Simulation summary

We ran r²SCAN+U on VSbF5 (C2/c) (remark: has imaginary modes) and found that its min. phonon freq. (imag. as negative) is -33 cm⁻¹, its largest phonon frequency in the Brillouin zone is 576 cm⁻¹ and its maximum ω_LO(Γ) is 576 cm⁻¹.
We ran r²SCAN+U on cubic MnZrF6 (remark: has imaginary modes) and found that its min. phonon freq. (imag. as negative) is -20 cm⁻¹ and its largest phonon frequency in the Brillouin zone is 642 cm⁻¹.
When Na2CO3 (P63/mmc) is calculated with r2SCAN (remark: has imaginary modes), the min. phonon freq. (imag. as negative) is -133 cm⁻¹, the largest phonon frequency in the Brillouin zone is 1575 cm⁻¹ and the maximum ω_LO(Γ) is 1575 cm⁻¹.
We ran r²SCAN+U on Fe3Sb4O6F6 (R3m) (remark: has imaginary modes) and found that its min. phonon freq. (imag. as negative) is -448 cm⁻¹, its largest phonon frequency in the Brillouin zone is 773 cm⁻¹ and its maximum ω_LO(Γ) is 773 cm⁻¹.
We ran r²SCAN+rVV10 on MgTe2F10 (Ibam) (remark: has imaginary modes) and found that its min. phonon freq. (imag. as negative) is -66 cm⁻¹, its largest phonon frequency in the Brillouin zone is 673 cm⁻¹ and its maximum ω_LO(Γ) is 673 cm⁻¹.
When Ba2BiIrO6 (P-1) is calculated with r2SCAN (remark: has imaginary modes), the min. phonon freq. (imag. as negative) is -468 cm⁻¹.
When BiAlO3 (P4mm) is calculated with r2SCAN (remark: has imaginary modes), the min. phonon freq. (imag. as negative) is -41 cm⁻¹, the largest phonon frequency in the Brillouin zone is 804 cm⁻¹ and the maximum ω_LO(Γ) is 781 cm⁻¹.
We ran r2SCAN on TiWN2 (P4/mmm) (remark: has imaginary modes) and found that its min. phonon freq. (imag. as negative) is -320 cm⁻¹ and its largest phonon frequency in the Brillouin zone is 648 cm⁻¹.